Simulation summary

[PBE+U] RbCoNb2O7 in P2/c: conventional cell volume = 320.1 Å³, number of formula units Z = 2